Simulation summary

r²SCAN run on AgCu₂AsS₄ (Pmn2₁) finished: volume of the conventional unit cell (16 atoms) = 311.0 Å³
r²SCAN run on Cr₅CoGa₂ (P4/mmm) finished: volume of the conventional unit cell = 104.5 Å³, number of atoms in the cell = 8, volume per atom = 13.06 Å³
r²SCAN run on BaCu (P6/mmm) finished: cell volume V = 147.7 Å³, number of formula units Z = 2
r2SCAN+rVV10 run on Cs3SeS2 (P2/m) finished: unit cell volume (Z = 2) = 418.3 Å³
r²SCAN run on SrAlHO₂ (P4/mmm) finished: unit cell volume (5 atoms) = 52.50 Å³
PET-MAD-S 1.6 (machine-learned potential) run on GaAl₃P₂Sb₂ (Amm2) finished: unit-cell volume = 393.7 Å³, number of formula units Z = 2
GGA-PBEsol run on Ta₆HfRu (I4/mmm) finished: unit cell volume (Z = 2) = 276.1 Å³
Tersoff (force field) run on GaAs (gallium monoarsenide) finished: volume of the conventional unit cell = 180.6 Å³, number of formula units Z = 4
GGA-PBEsol run on Sc₂IrNi₂Pt (P1) finished: conventional cell volume = 178.9 Å³, number of formula units Z = 2, volume per atom = 14.91 Å³
r²SCAN run on In₄Se₃S₂ (C2/m) finished: cell volume (18 atoms) = 447.0 Å³
SCAN run on InAlNSb (R3m) finished: unit-cell volume (hexagonal axes, Z = 3) = 258.0 Å³
GGA-PBEsol run on Ni9InSn2 (P4/mmm) finished: volume of the conventional unit cell (12 atoms) = 149.4 Å³
RPBE run on orthorhombic dicalcium germanide finished: unit-cell volume = 353.2 Å³, number of formula units Z = 4
GGA-PBEsol run on PtMn (Pm3̄m) (remark: not the ground state) finished: unit cell volume = 29.13 Å³, number of formula units Z = 1
r²SCAN run on HfTi2Nb (P4/mmm) finished: unit cell volume (4 atoms) = 76.04 Å³
MACE-MPA-0 (machine-learned potential) run on Pd₂Ni₂SiGe₃ (Pm) finished: unit cell volume (8 atoms) = 117.0 Å³